{"formula": "ordered In0.5Al0.5Sb", "sg": "Cm", "case": "-2% uniaxial strain parallel to [001]", "xc": "PBEsol", "longest distance from Sb to its first shell of neighbours [Å]": 2.820, "mean transverse strain [%]": 0.636}